Calculated properties

crystal, symmetry, functional, result
CrNi2, "Pnma, No. 62", PBEsol, unit cell volume 126.4 Å³; number of atoms in the cell 12
Mg3In13, Amm2, r2SCAN, unit cell volume 797.1 Å³; number of formula units Z 2